Calculated properties

With r2SCAN, we obtain for Nb₆FeIr (space group Pm3̄, no. 200) a size of the spin moment per iron atom with spin-orbit interaction included of 2.69 μ_B. Calculations on NaYbGeO₄ (space group Pnma, no. 62) with r2SCAN yield a size of the spin moment per ytterbium atom with spin-orbit interaction included of 0.87 μ_B and a total spin mag. moment incl. SO coupling of 0.92 μB per formula unit. With r2SCAN, we obtain for Nb₃Co₈Pt (space group P3m1, no. 156) a size of the spin moment per cobalt atom with spin-orbit interaction included of 1.81 μ_B and a total spin mag. moment incl. SO coupling of 13.69 μB per formula unit. Calculations on CsBeCrTe₃ (space group Cmcm, no. 63) with r2SCAN+rVV10 yield a size of the spin moment per chromium atom with spin-orbit interaction included of 3.28 μ_B and a total spin mag. moment incl. SO coupling of 3.07 μB per formula unit. Calculations on CoSnF₄ (space group C2, no. 5) with r2SCAN+U yield a size of the spin moment per cobalt atom with spin-orbit interaction included of 2.61 μ_B. With r2SCAN+U, we obtain for RbNp₂Cl₈ (space group P1̄, no. 2) a size of the spin moment per neptunium atom with spin-orbit interaction included of 3.19 μ_B and a total spin mag. moment incl. SO coupling of 6.74 μB per formula unit. Calculations on WMoF₆ (space group R3̄, no. 148) with r2SCAN+U yield a size of the spin moment per tungsten atom with spin-orbit interaction included of 1.49 μ_B and a size of the spin moment per molybdenum atom with spin-orbit interaction included of 1.74 μ_B. Calculations on TlSr₂CoO₅ (space group Cmc2₁, no. 36) with r2SCAN+U yield a size of the spin moment per cobalt atom with spin-orbit interaction included of 2.75 μ_B.